At the DFT (PBEsol) level, rhombohedral GaPt₂PdSc₄ (R3̄m) (+0.75% uniaxial deformation along [0001]) shows a calculated band-gap energy of 0.0 eV.
In experiments on Bi (amorphous), the electron–phonon coupling constant is 2.2. At the PBEsol + spin-orbit coupling level, Bi-IV (Cmce) shows an unscreened plasma frequency of 4.1 eV, a Fermi velocity vF (rms) of 0.59 ×10⁶ m/s, an electronic density of states N(EF) for both spin directions of 0.56 per eV per atom, an electron-phonon coupling strength of 2.27, an electron–phonon transport coupling constant λtr of 2.25 and an energy below which phonons contribute 50% of the transport coupling constant λtr of 3.7 meV.
At the r2SCAN+rVV10 with HSE06 band edges level, V_As in monoclinic Sn₂Zn₂As₃P (C2) (Wyck. 2a, frac. coords. 0 0.77 0, most defect-favoring growth limit) (remark: further charges may be stable) shows an E_form (EF at midgap) of 1.48 eV.
According to r2SCAN + spin-orbit coupling, holes in Hf2Pd2AlBi (I-42d) (remark: The undoped crystal's own electrons and holes change the coefficient by 10 μV/K or more up to 10¹⁹ per cm³ at 600 K and up to 10²⁰ at 900 K, and the second set's often at heavier doping and lower temperature too. Those values, of which some even have their sign reversed, hang on the gap, and on giving electrons and holes the same relaxation time. HSE06 gives these bands a gap of 0.56 eV) has a thermopower at 900 K for a doping level of 1e+18 cm⁻³ of -82 μV/K, a thermopower at 900 K for a doping level of 1e+19 cm⁻³ of 29 μV/K, a thermopower at 900 K for a doping level of 1e+20 cm⁻³ of 314 μV/K and a thermopower at 900 K for a doping level of 1e+21 cm⁻³ of 159 μV/K.
According to r2SCAN meta-GGA, orthorhombic Co₃Mn₂VGe₂Si (Amm2) has an elastic shear modulus of 76 GPa and a Young's modulus E of 198 GPa.
At the r2SCAN meta-GGA level, B2 YMg (Pm-3m) shows a mean ε2 over 800–2500 nm (interband only, no Drude term) of 18.
According to r2SCAN+DMFT at 600 K with a fixed double counting, Fe4Pt5 (I4/mmm) has a percentage of magnetic-ion-derived states at the poorer edge of the DMFT gap Eg, reported as 0 if Eg is zero or set by a wide band of 0.00 % and a mean persistent Fe moment (DMFT) of 2.57 Bohr magnetons.
At the r2SCAN meta-GGA level, trigonal Pd₂₅Ge₉ (P3̄) shows a dNN(Pd–Ge) of 2.45 Å and a shortest Pd–Pd bond length of 2.67 Å.